r2SCAN run on CuCrSnS4 in Imma, (011) surface finished: WF = 5.27 eV
r2SCAN run on (130) Nb3SiN surface in Cmcm finished: WF = 4.01 eV